Y6Pt2AsSe3 (space group C2/m) by r2SCAN meta-GGA → mean Bader basin volume (Y) 15.6 Å³, mean Bader basin volume (Pt) 34.6 Å³, mean Bader basin volume (As) 33.1 Å³, mean Bader basin volume (Se) 32.9 Å³
La-Mg-Sn compound La2MgSn9 (space group P4/mmm) by r2SCAN meta-GGA → interband ε2 (3 eV) 12, interband ε2 (5 eV) 4.7
Ba8As4OF2 (space group I4/mmm) by r2SCAN+rVV10 → electrons per atom (filled shells, O 2p) 5.3, band centre from the valence band top (filled shells, O 2p) -2.82 eV, electrons per atom (filled shells, F 2p) 5.6, band centre from the valence band top (filled shells, F 2p) -6.73 eV
HfZrO4 (space group Pc), La on Hf's site next to Sc on Hf's site, an ordered alloy by r2SCAN meta-GGA (remark: the host may rearrange around La_Hf–Sc_Hf(0)) → binding energy (positive if they attract) (La_Hf(0) + Sc_Hf(0) → La_Hf–Sc_Hf(0)) 0.68 eV
cubic Ir(111)/fcc Pt(111) interface by r2SCAN+rVV10 → work of separation 5.09 J/m², shortest distance across 2.73 Å, contact potential -0.275 eV
barium manganese titanium oxide (BaMn2Ti2O7) (space group Imm2) by r2SCAN+U → quadrupole coupling size (Mn) 23.5 MHz, highest NQR line (Mn) 6.57 MHz, field gradient Vzz (Ti) 3.42 ×10²¹ V/m², field gradient's asymmetry (Ti) 0.05, quadrupole coupling size (Ti) 20.4 MHz, highest NQR line (Ti) 4.37 MHz
A15 V3Si, ε_[111] = +1.6%, uniaxial by rev-vdW-DF2 → lowest optical phonon at the zone centre (negative if imaginary) 124.3 cm⁻¹
rubidium nickel oxide (Rb3NiO2) (space group P42/mnm) by r2SCAN+rVV10 → shear modulus 12.7 GPa, Young's modulus 33.7 GPa, Poisson ratio 0.33, density 4.11 g/cm³, hydrostatic bulk modulus 30.5 GPa, universal anisotropy index 1.5
Rb2InNpO6 (space group Fm-3m) by r2SCAN meta-GGA → mean Bader basin volume (Rb) 21.1 Å³, mean Bader basin volume (In) 11.9 Å³, mean Bader basin volume (Np) 13.0 Å³, mean Bader basin volume (O) 13.8 Å³
BaAl2O(BO3)2 (space group R32), Be on B's site by r2SCAN with HSE06 band edges (remark: further charges may be stable) → unpaired electrons (charge 0) 1, unpaired electrons (charge -1) 0.00
La-Ni-Sn compound La2Ni2Sn (space group Cmmm) by r2SCAN meta-GGA (remark: metallic, and in good metals electrons carry most of the heat) → bulk over shear modulus 3.60, longitudinal sound speed 3.60 km/s, transverse sound speed 1.62 km/s, mean sound speed 1.83 km/s, Debye temperature 191 K, minimum lattice thermal conductivity 0.47 W/(m K)
orthorhombic BaCl2 (space group Pnma) by optB86b-vdW → density 4.01 g/cm³, energy above competing phases -2675 meV/atom; vs observed: density 3.9 g/cm³ (given as relative density)